DFT results

tetragonal Na₅Sm₄Si₄O₁₆F [I4̄, tetragonal] by r2SCAN shifted to the HSE06 gap (remark: 4f levels left out) → onset of direct absorption at 1 per μm 6.83 eV, calculated onset above band gap 0.36 eV, onset of direct absorption at 10 per μm 7.51 eV, direct absorption at 589 nm 0.00 per μm, efficiency of an ideal solar cell 0.5 μm thick by direct absorption 0.0 %
monoclinic C₈H₉N₃S [P2₁, monoclinic] by r2SCAN+rVV10 shifted to the HSE06 gap → onset of direct absorption at 1 per μm 4.47 eV, calculated onset above band gap 0.04 eV, onset of direct absorption at 10 per μm 4.48 eV, direct absorption at 589 nm 0.00 per μm, efficiency of an ideal solar cell 0.5 μm thick by direct absorption 0.0 %
monoclinic RbCO₂N₅ [Cc, monoclinic] by r2SCAN shifted to the HSE06 gap → onset of direct absorption at 1 per μm 4.27 eV, calculated onset above band gap 0.00 eV, onset of direct absorption at 10 per μm 4.30 eV, direct absorption at 589 nm 0.00 per μm, efficiency of an ideal solar cell 0.5 μm thick by direct absorption 0.0 %
trigonal cesium lanthanum cerium sulfide (Cs₂LaCeS₄) [P3̄m1, trigonal] by r2SCAN+rVV10 shifted to the HSE06 gap → onset of direct absorption at 1 per μm 3.06 eV, calculated onset above band gap 0.14 eV, onset of direct absorption at 10 per μm 5.32 eV, direct absorption at 589 nm 0.00 per μm, efficiency of an ideal solar cell 0.5 μm thick by direct absorption 3.0 %
rhombohedral strontium zinc chromium oxide (SrZnCr₂O₈) [R3̄, rhombohedral] by r2SCAN shifted to the HSE06 gap → onset of direct absorption at 1 per μm 4.09 eV, calculated onset above band gap 0.04 eV, onset of direct absorption at 10 per μm 4.10 eV, direct absorption at 589 nm 0.00 per μm, efficiency of an ideal solar cell 0.5 μm thick by direct absorption 0.0 %
monoclinic C₁₃H₂₂O₂ [Cc, monoclinic] by r2SCAN+rVV10 shifted to the HSE06 gap → onset of direct absorption at 1 per μm 5.03 eV, calculated onset above band gap 0.07 eV, onset of direct absorption at 10 per μm 5.07 eV, direct absorption at 589 nm 0.00 per μm, efficiency of an ideal solar cell 0.5 μm thick by direct absorption 0.0 %
Rb2Pb3Cl8 [C2/m] by r2SCAN shifted to the HSE06 gap with spin–orbit coupling → onset of direct absorption at 1 per μm 4.14 eV, calculated onset above band gap 0.26 eV, onset of direct absorption at 10 per μm 4.36 eV, direct absorption at 589 nm 0.00 per μm, efficiency of an ideal solar cell 0.5 μm thick by direct absorption 0.0 %
tetragonal lithium strontium cobalt oxide (Li₂SrCoO₄) [I4̄2m, tetragonal] by r2SCAN+U shifted to the HSE06 gap → onset of direct absorption at 1 per μm 3.02 eV, calculated onset above band gap 0.13 eV, onset of direct absorption at 10 per μm 3.32 eV, direct absorption at 589 nm 0.00 per μm, efficiency of an ideal solar cell 0.5 μm thick by direct absorption 4.2 %